Task: estimate the r²SCAN result for monoclinic ZrTa<sub>5</sub>C<sub>6</sub> in C2/m, monoclinic.
Answer: spectral width of the hyperbolic regime 0.00 eV and average interband contribution to Im(ε) in the 800–2500 nm range 15

Task: estimate the r²SCAN result for monoclinic Y<sub>3</sub>Ni<sub>4</sub>In<sub>7</sub> in C2/m, monoclinic.
Answer: spectral width of the hyperbolic regime 0.00 eV and average interband contribution to Im(ε) in the 800–2500 nm range 46

Task: estimate the r²SCAN result for orthorhombic NbVNi in Imma, orthorhombic.
Answer: spectral width of the hyperbolic regime 0.00 eV and average interband contribution to Im(ε) in the 800–2500 nm range 58

Task: estimate the r²SCAN result for tetragonal Y<sub>2</sub>Au<sub>2</sub>Sn in P4/mbm, tetragonal.
Answer: spectral width of the hyperbolic regime 0.00 eV and average interband contribution to Im(ε) in the 800–2500 nm range 35

Task: estimate the r²SCAN result for monoclinic Ba<sub>8</sub>PdPt<sub>2</sub>In in P2/m, monoclinic.
Answer: spectral width of the hyperbolic regime 0.00 eV and average interband contribution to Im(ε) in the 800–2500 nm range 23

Q: What does r²SCAN give for trigonal Ti<sub>6</sub>Ta<sub>2</sub>Mo in P-3, trigonal?
A: The spectral width of the hyperbolic regime is 0.00 eV and the average interband contribution to Im(ε) in the 800–2500 nm range is 55.

Q: What does r²SCAN give for YCoRuSi2 in I-4m2, No. 119?
A: The spectral width of the hyperbolic regime is 0.00 eV and the average interband contribution to Im(ε) in the 800–2500 nm range is 21.

Task: estimate the r²SCAN result for rhombohedral Ca<sub>3</sub>Ag<sub>3</sub>Au in R-3, rhombohedral.
Answer: spectral width of the hyperbolic regime 0.00 eV and average interband contribution to Im(ε) in the 800–2500 nm range 42

Q: What does r2SCAN+rVV10 give for orthorhombic MgInBi in Pnma, orthorhombic?
A: The spectral width of the hyperbolic regime is 0.00 eV and the average interband contribution to Im(ε) in the 800–2500 nm range is 42.

Q: What does r²SCAN give for orthorhombic Zr<sub>6</sub>CoRh<sub>2</sub> in Amm2, orthorhombic?
A: The spectral width of the hyperbolic regime is 0.00 eV and the average interband contribution to Im(ε) in the 800–2500 nm range is 57.

Q: What does r²SCAN give for tetragonal CaPdGa<sub>6</sub> in P4/mmm, tetragonal?
A: The spectral width of the hyperbolic regime is 0.00 eV and the average interband contribution to Im(ε) in the 800–2500 nm range is 33.

Task: estimate the r²SCAN result for rhombohedral La<sub>2</sub>IrAu in R-3m, rhombohedral.
Answer: spectral width of the hyperbolic regime 0.00 eV and average interband contribution to Im(ε) in the 800–2500 nm range 23

Task: estimate the r²SCAN result for Li2PdAuCd4 in P4/mmm.
Answer: spectral width of the hyperbolic regime 0.00 eV and average interband contribution to Im(ε) in the 800–2500 nm range 20

Q: What does r²SCAN give for orthorhombic SrIrIn<sub>4</sub> in Cmcm, orthorhombic?
A: The spectral width of the hyperbolic regime is 0.00 eV and the average interband contribution to Im(ε) in the 800–2500 nm range is 47.

Task: estimate the r²SCAN result for tetragonal La<sub>2</sub>ZnGa<sub>10</sub> in I4/mmm, tetragonal.
Answer: spectral width of the hyperbolic regime 0.00 eV and average interband contribution to Im(ε) in the 800–2500 nm range 47

Task: estimate the r²SCAN result for tetragonal TiPd<sub>8</sub> in I4/mmm, tetragonal.
Answer: spectral width of the hyperbolic regime 0.00 eV and average interband contribution to Im(ε) in the 800–2500 nm range 46

Task: estimate the r²SCAN result for C36 MgNi<sub>2</sub>.
Answer: spectral width of the hyperbolic regime 0.00 eV and average interband contribution to Im(ε) in the 800–2500 nm range 51

Task: estimate the r²SCAN result for tetragonal Y<sub>2</sub>MgPd<sub>3</sub>Al<sub>4</sub> in P-4m2, tetragonal.
Answer: spectral width of the hyperbolic regime 0.00 eV and average interband contribution to Im(ε) in the 800–2500 nm range 36

Q: What does r2SCAN+rVV10 give for monoclinic CdBiSb in C2/m, monoclinic?
A: The spectral width of the hyperbolic regime is 0.00 eV and the average interband contribution to Im(ε) in the 800–2500 nm range is 62.

Q: What does r²SCAN give for Sc6PtZn5 in Cmmm?
A: The spectral width of the hyperbolic regime is 0.00 eV and the average interband contribution to Im(ε) in the 800–2500 nm range is 23.

Q: What does r2SCAN+rVV10 give for orthorhombic CaY<sub>3</sub>Te<sub>4</sub> in Cmmm, orthorhombic?
A: The spectral width of the hyperbolic regime is 0.00 eV and the average interband contribution to Im(ε) in the 800–2500 nm range is 6.4.

Q: What does r²SCAN give for BaCuTe2S4 in I-42m?
A: The spectral width of the hyperbolic regime is 0.00 eV and the average interband contribution to Im(ε) in the 800–2500 nm range is 22.

Task: estimate the r²SCAN result for tetragonal La<sub>2</sub>Ir<sub>3</sub>GaGe<sub>4</sub> in P-4m2, tetragonal.
Answer: spectral width of the hyperbolic regime 0.00 eV and average interband contribution to Im(ε) in the 800–2500 nm range 34

Q: What does r²SCAN give for hexagonal BaMgAg<sub>3</sub> in P6<sub>3</sub>/mmc, hexagonal?
A: The spectral width of the hyperbolic regime is 0.00 eV and the average interband contribution to Im(ε) in the 800–2500 nm range is 30.

Task: estimate the r²SCAN result for monoclinic AgGaSn<sub>3</sub> in C2/m, monoclinic.
Answer: spectral width of the hyperbolic regime 0.00 eV and average interband contribution to Im(ε) in the 800–2500 nm range 68

Q: What does r²SCAN give for Ag7ZnAl4 in C2/m?
A: The spectral width of the hyperbolic regime is 0.00 eV and the average interband contribution to Im(ε) in the 800–2500 nm range is 22.

Task: estimate the r²SCAN result for hexagonal NbC in P6<sub>3</sub>/mmc, hexagonal.
Answer: spectral width of the hyperbolic regime 0.00 eV and average interband contribution to Im(ε) in the 800–2500 nm range 46

Task: estimate the r²SCAN result for Sr2Pt4GaSn3 in P-4m2.
Answer: spectral width of the hyperbolic regime 0.00 eV and average interband contribution to Im(ε) in the 800–2500 nm range 37

Task: estimate the r²SCAN result for monoclinic Pd<sub>5</sub>Te<sub>7</sub> in C2/m, monoclinic.
Answer: spectral width of the hyperbolic regime 0.00 eV and average interband contribution to Im(ε) in the 800–2500 nm range 57

Q: What does r²SCAN give for Mg5PdZn4 in P4/mmm?
A: The spectral width of the hyperbolic regime is 0.00 eV and the average interband contribution to Im(ε) in the 800–2500 nm range is 67.

Task: estimate the r²SCAN result for orthorhombic Ca<sub>2</sub>Pd<sub>2</sub>Au in Immm, orthorhombic.
Answer: spectral width of the hyperbolic regime 0.00 eV and average interband contribution to Im(ε) in the 800–2500 nm range 21

Task: estimate the r²SCAN result for hexagonal CaAgSi in P-6m2, hexagonal.
Answer: spectral width of the hyperbolic regime 0.21 eV and average interband contribution to Im(ε) in the 800–2500 nm range 13